r2SCAN+rVV10 with HSE06 band edges gives the cubic GaAs (110)/fluorite ThO2 (110) heterojunction a VBO (film relative to the substrate) of 3.57 eV and a CBO (film relative to the substrate) of -1.16 eV.
r2SCAN+rVV10 with HSE06 band edges predicts that P4/nmm WO3(001) on Pcca BiGaO3(001) has a VBO (film relative to the substrate) of -1.34 eV and a CBO (film relative to the substrate) of -2.62 eV.
r2SCAN+rVV10 predicts that P-4m2 AlInP2(100) [zincblende (110)] on Fd-3m Ge(110) (remark: not checked against measurements) has a VBO (film relative to the substrate) of -1.23 eV and a CBO (film relative to the substrate) of 0.21 eV.
HSE06 gives I-42d ZnSiAs2(100) on F-43m ZnS(100), fit 2 (remark: not checked against measurements) a VBO (film relative to the substrate) of 1.20 eV and a CBO (film relative to the substrate) of -0.51 eV.
r2SCAN+rVV10 with dielectric-dependent hybrid r2SCAN band edges predicts that the chalcopyrite MgGeP2 (001)/tetragonal AlGaAs2 (001) [zincblende (100)] heterojunction (remark: not checked against measurements) has a VBO (film relative to the substrate) of -0.44 eV and a CBO (film relative to the substrate) of -0.03 eV.
r2SCAN+rVV10 with HSE06 band edges predicts that Pnma SrCO3(101) on P21/c TaON(100) has a VBO (film relative to the substrate) of -0.711 eV and a CBO (film relative to the substrate) of 2.61 eV.
r2SCAN+rVV10 with HSE06 band edges gives the monoclinic SrBi2O4 (100)/zinc-blende ZnTe (110) heterojunction a VBO (film relative to the substrate) of -2.07 eV and a CBO (film relative to the substrate) of -0.569 eV.
r2SCAN+rVV10 with HSE06 band edges predicts that P63mc CdS(10-10) on Fm-3m SrF2(111) has a VBO (film relative to the substrate) of 3.60 eV and a CBO (film relative to the substrate) of -3.28 eV.